Computed values

r²SCAN run on FeRh₄La₂As₃ in P4̄m2 (remark: another spin order may be lower) finished: net moment = 2.89 μB per formula unit
r²SCAN run on AlBa₂Si in Amm2 finished: total magnetic moment per formula unit = 0.8 μB
r²SCAN+U run on VNa₂Si₂O₇ in C2/c (remark: the magnetic order is undecided) finished: magnetic moment = 1.00 μB/formula unit
r²SCAN run on RhMg₂Sb in F4̄3m finished: total magnetic moment per formula unit = 0.00 μB
r²SCAN run on CuPd₆Ni₂ in Fmmm finished: net magnetic moment = 3.65 μB/formula unit
r²SCAN run on In₂Ca₈Ge in C2/m finished: magnetic moment per formula unit = 1.81 μB
PBEsol run on IrMgBa₂O₆ in Fm3̄m (remark: other calculations of this phase find no net moment) finished: magnetic moment = 2.35 μB/formula unit
r²SCAN run on Co₅V in Cmmm (remark: doubtful) finished: net moment = 6.4 μB per formula unit
r²SCAN+U run on NpF₄ in C2/c finished: net magnetic moment = 0.00 μB per formula unit
PBEsol run on PbNi₂Co in P4/mmm (remark: another spin order may be lower) finished: total magnetic moment per formula unit = 1.15 μB
r²SCAN run on InNiLu₂ in Fm3̄m finished: total magnetic moment per formula unit = 0.00 μB
r²SCAN run on Ta2VC3 in P-3m1 finished: net moment = 0.00 μB/formula unit
r²SCAN+U+rVV10 run on V₂LiBr₈ in C2/m finished: net magnetic moment per formula unit = 3.00 μB
PBEsol run on CrHfSb₂ in P3̄m1 finished: total spin moment per formula unit = 0.00 μB
r²SCAN+U+rVV10 run on NaNi2CoO6 in I41/amd finished: magnetic moment = 0.00 μB/formula unit
LDA run on NiCoMo in I4mm (remark: another spin order may be lower) finished: net moment per formula unit = 0.77 μB